Simulation summary

Task: estimate the r2SCAN meta-GGA result for Ir2CoAl (P4/mmm).
Answer: conventional cell volume (Z = 1) 52.80 Å³

Task: estimate the SevenNet-l3i5 (machine-learned potential) result for Ti2GaN (R3m).
Answer: conventional cell volume (hexagonal axes) 157.3 Å³ and number of atoms in the cell 12

Task: estimate the r2SCAN+D3(BJ) result for TaMoS3Te (P3m1).
Answer: conventional cell volume (Z = 1) 122.1 Å³

Q: What does DFT (PBEsol) give for Au8O3S (P-42m)?
A: The conventional cell volume is 222.5 Å³, the number of formula units Z is 1 and the volume per atom is 18.54 Å³.